Calculated properties

Q: What does r²SCAN+U give for RbFeO2 in Pbca?
A: The volume of the conventional unit cell (64 atoms) is 1078 Å³.